[MACE-MPA-0 (machine-learned potential)] Ba2Cu [I4/mmm, tetragonal]: lowest optical phonon frequency at Γ (imaginary shown as negative) = 41.64 1/cm
[PBEsol] ordered Ga0.5Al0.5N [R3m, rhombohedral], +2% biaxial strain parallel to (0001): lowest optical phonon frequency at Γ (imaginary shown as negative) = 178.7 1/cm, mean phonon thermal conductivity κph at a temperature of 300 K = 112.0 W m-1 K-1, κph(300 K) perpendicular to the c axis = 124.8 W m-1 K-1, phonon thermal conductivity along the c-axis at 300 K = 86.42 W m-1 K-1, isotropic average of the lattice thermal conductivity tensor at 300 K in the absence of isotopic disorder = 118.6 W m-1 K-1
[SevenNet-0 (machine-learned potential)] LiAuH2 [R-3m]: lowest optical phonon frequency at Γ (imaginary shown as negative) = 144.7 1/cm
[MACE-MPA-0 (machine-learned potential)] SnP3 [Pmm2, orthorhombic], lattice parameters set to SnAs3 values (remark: doubtful: it relaxed to a cell whose proportions differ from the given one's by over 8%): lowest optical phonon frequency at Γ (imaginary shown as negative) = -348.2 1/cm
[PET-OMat-S+D3(BJ) (machine-learned potential)] LuAgS2 [C2, monoclinic]: lowest optical phonon frequency at Γ (imaginary shown as negative) = 48.71 1/cm, mean phonon thermal conductivity κph at a temperature of 300 K = 1.788 W m-1 K-1, isotropic average of the lattice thermal conductivity tensor at 300 K in the absence of isotopic disorder = 1.791 W m-1 K-1
[r²SCAN] Mg4Cd2TeSe5 [P1, triclinic], uniaxial [001] strain of +1%: lowest optical phonon frequency at Γ (imaginary shown as negative) = 42.88 1/cm, relative permittivity εr (electronic contribution, averaged over directions) = 5.000, directionally averaged long-wavelength refractive index = 2.236
[r2SCAN+D3(BJ)-ATM] CsTiO6Cl [P312, trigonal], +2.4% biaxial strain parallel to (0001): lowest optical phonon frequency at Γ (imaginary shown as negative) = 62.27 1/cm, relative permittivity εr (electronic contribution, averaged over directions) = 3.687, directionally averaged long-wavelength refractive index = 1.920
[r²SCAN] SnNb2O6 [C2/c], -4.5% biaxial strain in the (001) plane, other dimensions held: lowest optical phonon frequency at Γ (imaginary shown as negative) = 75.02 1/cm, relative permittivity εr (electronic contribution, averaged over directions) = 6.729, directionally averaged long-wavelength refractive index = 2.594
[r²SCAN] Ba4SrAu2S7O [Cm, monoclinic], -1.5% biaxial strain parallel to (100): lowest optical phonon frequency at Γ (imaginary shown as negative) = 25.90 1/cm
[PBEsol] LiInSSe [I212121, orthorhombic], uniaxial [100] strain of +3%: lowest optical phonon frequency at Γ (imaginary shown as negative) = 71.43 1/cm, relative permittivity εr (electronic contribution, averaged over directions) = 5.595, directionally averaged long-wavelength refractive index = 2.365
[PBEsol] CuReO4 [I-4, tetragonal]: lowest optical phonon frequency at Γ (imaginary shown as negative) = 20.48 1/cm
[AM05] NaLi2F3 [Immm, orthorhombic]: lowest optical phonon frequency at Γ (imaginary shown as negative) = 35.92 1/cm
[PBEsol] ScAgSe2 [R3m, rhombohedral], uniaxial ε_[0001] = +3%, ε⊥ = 0: lowest optical phonon frequency at Γ (imaginary shown as negative) = 51.78 1/cm
[LDA] cubic CaF2, shear strain of +1.12% between the [110] and [001] directions: lowest optical phonon frequency at Γ (imaginary shown as negative) = 277.2 1/cm
[HSE06] chalcopyrite CuAlTe2: lowest optical phonon frequency at Γ (imaginary shown as negative) = 58.47 1/cm
[PBEsol] GeCd2Zn3O6 [R3, rhombohedral]: lowest optical phonon frequency at Γ (imaginary shown as negative) = 64.02 1/cm
[EAM (force field)] TaPt2 [Immm, orthorhombic], at 3 gigapascals (remark: doubtful: it relaxed to a cell whose proportions differ from the given one's by over 8%): lowest optical phonon frequency at Γ (imaginary shown as negative) = 58.51 1/cm
[PBEsol] LaYRuCu [F-43m]: lowest optical phonon frequency at Γ (imaginary shown as negative) = 68.70 1/cm
[r2SCAN+D3(BJ)-ATM] 4H-GeC [P63mc, hexagonal], uniaxial [0001] strain of -4.5%: lowest optical phonon frequency at Γ (imaginary shown as negative) = 122.5 1/cm, relative permittivity εr (electronic contribution, averaged over directions) = 7.389, directionally averaged long-wavelength refractive index = 2.718, ne − no = -0.071
[MACE-MPA-0 (machine-learned potential)] Tl2PbMo2O8 [R-3m]: lowest optical phonon frequency at Γ (imaginary shown as negative) = -46.06 1/cm
[PET-OMat-S (machine-learned potential)] Sc2Al2GaN5 [R-3m, rhombohedral]: lowest optical phonon frequency at Γ (imaginary shown as negative) = 104.7 1/cm
[PET-OMat-S (machine-learned potential)] TiAgSn [F-43m] (remark: not the ground state): lowest optical phonon frequency at Γ (imaginary shown as negative) = 157.7 1/cm
[MACE-MPA-0 (machine-learned potential)] HfNbP2 [R3m]: lowest optical phonon frequency at Γ (imaginary shown as negative) = 95.60 1/cm
[PBEsol] SrAg2Ga [R-3m, rhombohedral], uniaxial [1-100] strain of -1.6%: lowest optical phonon frequency at Γ (imaginary shown as negative) = 47.31 1/cm